Calculated properties

Compound  Symmetry  Case  Method  Remark  Result
K3AsSe3  P213  -  r2SCAN+rVV10  -  density 3.19 g/cm³; energy above competing phases -49 meV/atom; cohesive energy 3.06 eV/atom
FrPt2Te3  R-3m  -  r2SCAN+rVV10  -  energy above hull 0.0 meV/atom; density 8.30 g/cm³; formation energy with spin-orbit coupling -0.631 eV/atom
Y6RuGa2  P-62m  -  r²SCAN  -  absorption of a small sphere in water (400 to 700 nm) 16 μm²/μm³; absorption of a small sphere in water (700 to 1350 nm) 6.1 μm²/μm³
LaCrGe3  P63/mmc  -  r²SCAN  -  shear modulus 56.3 GPa; Young's modulus 136 GPa; Poisson ratio 0.21; density 6.86 g/cm³; hydrostatic bulk modulus 75.0 GPa; universal anisotropy index 0.25
LaSrI$_{4}$  #15  -  r2SCAN+SOC  The undoped crystal's own electrons and holes change the coefficient by 10 μV/K or more up to 10²⁰ per cm³ at 300 K, up to 10²⁰ at 600 K and up to 10²⁰ at 900 K, and the second set's often at heavier doping and lower temperature too. Those values hang on the overlap, and on giving electrons and holes the same relaxation time. r2SCAN can close a real gap  undoped Seebeck coefficient (600 K) 13 μV/K; undoped Seebeck coefficient (900 K) 17 μV/K
vertical BiOI/SnSe$_{2}$ heterostructure of monolayers  -  -  r2SCAN+rVV10 with HSE06 band edges  -  electron barrier from the lower sheet into the upper 0.253 eV
SrAu5  P6/mmm  (11-21) surface, ending in half a plane of Au over SrAu4  r²SCAN  -  tensile surface stress averaged over directions 1.4 N/m
SnCdTl$_{2}$S$_{4}$  #121  -  r2SCAN+rVV10  -  energy above hull 7 meV/atom; cohesive energy 3.31 eV/atom; density 6.29 g/cm³; formation energy with spin-orbit coupling -0.538 eV/atom
ZrCo6Ge6  Immm  As substituting for Ge (site 3 of 3), 1 in 12  r²SCAN  -  substitution energy 0.05 eV
Ag$_{2}$TlRb$_{2}$Br$_{7}$  #139  -  r2SCAN+rVV10  -  interband ε2 (0.5 eV) 5.6; interband ε2 (0.75 eV) 6.1; interband ε2 (1 eV) 7.2; interband ε2 (1.25 eV) 5.8; interband ε2 (1.5 eV) 2.7; interband ε2 (2 eV) 0.90
La2TeO5  P21/c  -  r²SCAN  -  bulk modulus 99 GPa
AgIrTi$_{4}$  #123  P = 4 GPa  vdW-DF3-opt2  -  density of states within about 0.2 eV of the Fermi level 0.527 states/eV per atom